First-principles data

Crystal; Space group; Method; Result
intermetallic Sr4CuAg3; Pmm2; r2SCAN; "average QTAIM charge of Sr 1.27 e; average QTAIM charge of Cu -1.16 e; average QTAIM charge of Ag -1.31 e"
intermetallic Hf4Pd; I4/mmm; r2SCAN; "average QTAIM charge of Hf 0.47 e; average QTAIM charge of Pd -1.51 e"
PtC4O2N2H10Cl2; P-1; r2SCAN+rVV10; "average QTAIM charge of N -0.68 e; average QTAIM charge of H 0.19 e; average QTAIM charge of Pt 0.74 e; average QTAIM charge of C 0.31 e; average QTAIM charge of O -0.75 e; average QTAIM charge of Cl -0.52 e"
C14H9Cu2N5S2; P21; r2SCAN+rVV10; "average QTAIM charge of Cu 0.71 e; average QTAIM charge of C 0.28 e; average QTAIM charge of N -1.34 e; average QTAIM charge of H 0.13 e; average QTAIM charge of S 0.12 e"
Li6CaI8; Fm-3m; r2SCAN+rVV10; "average QTAIM charge of Li 0.91 e; average QTAIM charge of Ca 1.50 e; average QTAIM charge of I -0.87 e"
CsK4Cu3F12; Im-3; r2SCAN; "average QTAIM charge of Cs 0.93 e; average QTAIM charge of K 0.89 e; average QTAIM charge of Cu 1.41 e; average QTAIM charge of F -0.73 e"
intermetallic Sc3Ni2Zn9; Immm; r2SCAN; "average QTAIM charge of Sc 1.54 e; average QTAIM charge of Ni -0.59 e; average QTAIM charge of Zn -0.38 e"
intermetallic Ag5Ga2; C2/c; r2SCAN; "average QTAIM charge of Ag -0.09 e; average QTAIM charge of Ga 0.23 e"
manganese americium sulfide MnAmS3; Pnma; r2SCAN; "average QTAIM charge of Mn 1.33 e; average QTAIM charge of Am 1.66 e; average QTAIM charge of S -1.00 e"
Ca3PtIn3Si2; P-62m; r2SCAN; "average QTAIM charge of Ca 1.37 e; average QTAIM charge of Pt -1.63 e; average QTAIM charge of In 0.12 e; average QTAIM charge of Si -1.41 e"
Sr5Ge2Si; I4/mcm; r2SCAN; "average QTAIM charge of Sr 1.27 e; average QTAIM charge of Ge -1.88 e; average QTAIM charge of Si -2.58 e"
RbK2CdBr5; I4/mcm; r2SCAN+rVV10; "average QTAIM charge of Rb 0.87 e; average QTAIM charge of K 0.85 e; average QTAIM charge of Cd 1.00 e; average QTAIM charge of Br -0.71 e"